Calculated properties

Formula	Space group	Method	Result
CuAlSeS	Cc	DFT-r2SCAN	cell volume V (16 atoms) 318.6 Å³
GaAlInB$_5$N$_8$	Pm	DFT-PBEsol	cell volume V 131.4 Å³; number of atoms in the cell 16